compound	symmetry	method	result
sodium hexachloroplumbate(IV)	P-31m, #162	r2SCAN+rVV10	cell volume 229.3 Å³; number of formula units Z 1
In3Bi6SbAs2	C2/m	r²SCAN	unit cell volume 712.6 Å³; number of atoms in the cell 24